DFT results

CsRbCa2Bi2 (space group P4mm) was studied in r2SCAN with spin–orbit coupling, where its r2SCAN Eg w/ SOC equals 1.17 eV.
MnF2 (space group P-6m2) was studied in r2SCAN+U, where its largest atomic magnetic moment equals 4.08 μB, its volume magnetization μ0M equals 0.00 T and its energy change from FM to the most stable non-FM ordering equals -24.9 meV per magnetic atom. In the lab, MnF2 (rutile, P42/mnm) shows an ordered moment of 5 μB (for Mn).
Within r2SCAN meta-GGA, Sr2Pd6CuGe (space group C2/m) is found to have a Ge 4p electron count per atom (filled states) of 2.8 and a centroid of the occupied Ge 4p PDOS (EF = 0) of -3.56 eV.
Within r2SCAN meta-GGA, Ba4ZnNb3O12 (space group Im-3m) is found to have a bulk modulus of 158 GPa.
Within HSE06 hybrid DFT, Na6GaAs3 (space group P-1) is found to have a calculated electronic band gap of 1.3 eV.
Within r2SCAN meta-GGA, U3Ni2P4 (space group C2/m) is found to have an average volume per atom of 18 Å3/atom.
Within r2SCAN+rVV10, La4GaSeS2 (space group P2/m) is found to have a principal EFG component Vzz at the Ga site of 6.80 ×10²¹ V/m², a η of the EFG at Ga of 0.13, a Ga quadrupolar coupling constant CQ (absolute value) of 28.1 MHz, a highest Ga NQR frequency of 14.1 MHz, a principal EFG component Vzz at the Se site of 2.63 ×10²¹ V/m² and a η of the EFG at Se of 0.97.
Within r2SCAN meta-GGA, SrPdCu2Si (space group Imm2) is found to have a Bader volume averaged over Sr sites of 17.6 Å^3, a Bader volume averaged over Pd sites of 21.4 Å^3, a Bader volume averaged over Cu sites of 16.8 Å^3 and a Bader volume averaged over Si sites of 17.5 Å^3.
VB3 (space group C2/m) was studied in r2SCAN meta-GGA, where its maximum phonon energy equals 110 meV.
ZrTi3Mn2 (space group P4/mmm) was studied in DFT (PBEsol), where its elastic stiffness coefficient c33 equals 196.1 GPa, its elastic stiffness coefficient c44 equals 25.62 GPa and its ν (Hill average) equals 0.368.
Within r2SCAN meta-GGA, TaNb3As2P2 (space group C2) (+4.5% biaxial strain in the (001) plane) is found to have an average volume per atom of 18 Å3/atom.
LuTaN2O (space group Pmc2_1) (in the unit cell of LaTaN2O) was studied in DFT (PBEsol) (remark: without LO-TO splitting), where its highest optical phonon frequency at Γ equals 904 cm^-1.
Ca2ScAgS4 (space group P2/m) was studied in MACE-MPA-0 (machine-learned potential), where its average volume per atom equals 21 Å3/atom.
O vacancy in HfZr3O8 (space group I-42m) (site 8i at 0.25 0.25 0.1) was studied in HSE06 hybrid DFT (remark: further charges may be stable), where its (+2/0) level relative to the valence band maximum equals 4.57 eV and its (+2/0) level's depth below the conduction band minimum equals 1.27 eV.
Sr2PtN2 (space group I4/mmm) (at 300 K) was studied in r2SCAN meta-GGA, where its median phonon mean free path for heat conduction equals 31 nm, its median group speed of heat-conducting phonon modes equals 2.0 km s⁻¹ and its median lifetime of heat-carrying phonons equals 15 ps.
The (100) surface of BaNi2Ga2 (space group I4/mmm) (4.2 Å film) was studied in r2SCAN meta-GGA, where its calculated electronic band gap equals 0.0 eV.
CaTi(BO3)2 (space group R-3) was studied in HSE06 hybrid DFT, where its formation energy equals -2.9 eV/atom.
CdHg3S2Te2 (space group R3m) was studied in MACE-MPA-0+D3(BJ) (machine-learned potential), where its average volume per atom equals 31 Å3/atom.
Rb3In2I5 (space group C2/m) was studied in PET-MAD-S 1.6 (machine-learned potential), where its wavenumber of the lowest-lying optical phonon at the Brillouin zone centre (negative if imaginary) equals 22.30 cm^-1.
Fe5NiB2 (space group Amm2) was studied in r2SCAN meta-GGA, where its largest atomic magnetic moment equals 3.01 μB, its volume magnetization μ0M equals 2.00 T, its magnitude of the spin polarization at the Fermi level equals 53 % and its energy change from FM to the most stable non-FM ordering equals 13.3 meV per magnetic atom.
Within r2SCAN-L, a (10-10) slab of Zr3Co2PtAl3 (space group P-62m) (18.0 Å thin film) is found to have a calculated electronic band gap of 0.0 eV.
CdHgTe2 (space group P-4m2) was studied in SOGGA11-X, where its calculated electronic band gap equals 2.2 eV.
HgP (space group Pa-3) was studied in HSE06 hybrid DFT, where its calculated smallest direct band-gap energy Eg,dir equals 0.93 eV.
RbHgCl2F (space group P2_1/m) was studied in r2SCAN+rVV10, where its nearest-neighbour Hg–F distance equals 2.10 Å, its nearest-neighbour Hg–Cl distance equals 2.39 Å and its nearest-neighbour Rb–F distance equals 2.70 Å.
The V_B defect in γ-orthorhombic B (Wyckoff site 4g, x = 0.33, y = 0.98, z = 0, growth conditions minimizing the defect's E_form) was studied in r2SCAN with HSE06 band edges, where its energy of defect formation with the Fermi level at the gap centre equals 1.42 eV.
Within HSE06 hybrid DFT, MgGa2SiO6 (space group I4/m) is found to have a calculated electronic band gap of 2.0 eV.
Rb6InP3 (space group P1) was studied in HSE06 hybrid DFT, where its calculated electronic band gap equals 1.3 eV.
Cu2O (space group Fd-3m) was studied in r2SCAN meta-GGA, where its electron band mass equals 1.10 m_e. Measurements on Cu2O (Pn-3m) find an electron mass of 1 m_e.
Within r2SCAN with spin–orbit coupling, free carriers (electrons) in alpha-ThCl4 (remark: The electrons are so heavy that they may hop rather than move in bands, which the calculation assumes) is found to have a maximum PF/τ at 300 K of 2.6 ×10¹⁰ W/(m K² s), a maximum PF/τ at 600 K of 3.1 ×10¹⁰ W/(m K² s) and a maximum PF/τ at 900 K of 3.2 ×10¹⁰ W/(m K² s).
Within r2SCAN meta-GGA, the (001) surface of Sr3Ru2O7 (space group I4/mmm) (ending in O over Sr) is found to have a direction-averaged surface stress (tensile positive) of 1.2 N/m.
Within r2SCAN+U, Li4CuP6O18 (space group P1) is found to have an average Bader charge of Li of 0.92 e, an average Bader charge of Cu of 1.35 e, an average Bader charge of P of 3.87 e and an average Bader charge of O of -1.57 e.
Within HSE06 hybrid DFT, the Te_Al defect in melt-quenched amorphous LaAlO (atomic ratio La:Al:O = 20:20:60) (remark: this method missed its lab check; a learned potential made the glass) is found to have a standard deviation of the vertical +3 → +2 trap level above the valence band edge, taken over sites of 0.51 eV, a standard deviation of the vertical +2 → +1 trap level above the valence band edge, taken over sites of 0.42 eV and a standard deviation of the vertical 0 → +1 trap level above the valence band edge, taken over sites of 0.41 eV.